Simulation summary

r²SCAN predicts that CaRhIrGa2 (space group P4/nmm, tetragonal) has an interband ε2 (0.5 eV) of 68, an interband ε2 (0.75 eV) of 52, an interband ε2 (1 eV) of 30, an interband ε2 (1.25 eV) of 25, an interband ε2 (1.5 eV) of 31 and an interband ε2 (2 eV) of 22.
r2SCAN+rVV10 gives Sr4YTe5 (space group I4/m, tetragonal) an interband ε2 (0.5 eV) of 2.4, an interband ε2 (0.75 eV) of 1.7, an interband ε2 (1 eV) of 0.89, an interband ε2 (1.25 eV) of 0.61, an interband ε2 (1.5 eV) of 0.48 and an interband ε2 (2 eV) of 0.33.
r²SCAN gives Sr2MgAu4Sn3 (space group P-4m2, tetragonal) an interband ε2 (0.5 eV) of 59, an interband ε2 (0.75 eV) of 29, an interband ε2 (1 eV) of 18, an interband ε2 (1.25 eV) of 18, an interband ε2 (1.5 eV) of 17 and an interband ε2 (2 eV) of 16.
r²SCAN gives Cr3Al (space group Pm-3n, cubic) an interband ε2 (0.5 eV) of 46, an interband ε2 (0.75 eV) of 34, an interband ε2 (1 eV) of 20, an interband ε2 (1.25 eV) of 16, an interband ε2 (1.5 eV) of 19 and an interband ε2 (2 eV) of 19.
r2SCAN+rVV10 gives PtBi2Te (space group Pnma, orthorhombic) an interband ε2 (0.5 eV) of 73, an interband ε2 (0.75 eV) of 57, an interband ε2 (1 eV) of 50, an interband ε2 (1.25 eV) of 46, an interband ε2 (1.5 eV) of 39 and an interband ε2 (2 eV) of 31.
r²SCAN gives AgZnAl (space group Imm2, orthorhombic) an interband ε2 (3 eV) of 14 and an interband ε2 (5 eV) of 2.9.
r²SCAN predicts that Sc2Cu3 (space group Cmce) has an interband ε2 (3 eV) of 10 and an interband ε2 (5 eV) of 7.0.
r²SCAN gives Ca2Ni3ZnAs4 (space group P-4m2) an interband ε2 (3 eV) of 10 and an interband ε2 (5 eV) of 9.0.
r²SCAN gives BaIr2Zn3 (space group Cmcm, orthorhombic) an interband ε2 (0.5 eV) of 71, an interband ε2 (0.75 eV) of 56, an interband ε2 (1 eV) of 39, an interband ε2 (1.25 eV) of 22, an interband ε2 (1.5 eV) of 21 and an interband ε2 (2 eV) of 14.
r2SCAN+rVV10 predicts that YTeSe (space group Immm) has an interband ε2 (0.5 eV) of 5.7, an interband ε2 (0.75 eV) of 2.9, an interband ε2 (1 eV) of 2.5, an interband ε2 (1.25 eV) of 2.1, an interband ε2 (1.5 eV) of 1.5 and an interband ε2 (2 eV) of 1.1.
r²SCAN predicts that CaAl4 (space group I4/mmm, tetragonal) has an interband ε2 (0.5 eV) of 25, an interband ε2 (0.75 eV) of 15, an interband ε2 (1 eV) of 19, an interband ε2 (1.25 eV) of 24, an interband ε2 (1.5 eV) of 23 and an interband ε2 (2 eV) of 34.
r²SCAN gives Au2NiAl (space group P4mm, tetragonal) an interband ε2 (3 eV) of 9.5 and an interband ε2 (5 eV) of 6.3.
r²SCAN gives SrIr3Si2 (space group Imma) an interband ε2 (0.5 eV) of 40, an interband ε2 (0.75 eV) of 26, an interband ε2 (1 eV) of 26, an interband ε2 (1.25 eV) of 25, an interband ε2 (1.5 eV) of 17 and an interband ε2 (2 eV) of 10.
r2SCAN+rVV10 gives La3PTe2 (space group C2/m, monoclinic) an interband ε2 (0.5 eV) of 18, an interband ε2 (0.75 eV) of 22, an interband ε2 (1 eV) of 8.1, an interband ε2 (1.25 eV) of 3.5, an interband ε2 (1.5 eV) of 2.0 and an interband ε2 (2 eV) of 1.7.
r²SCAN gives SmZnTl (space group P63/mmc, hexagonal) an interband ε2 (0.5 eV) of 87, an interband ε2 (0.75 eV) of 37, an interband ε2 (1 eV) of 21, an interband ε2 (1.25 eV) of 26, an interband ε2 (1.5 eV) of 25 and an interband ε2 (2 eV) of 15.
r²SCAN gives AgZn8 (space group I4/mmm) an interband ε2 (3 eV) of 8.3 and an interband ε2 (5 eV) of 2.1.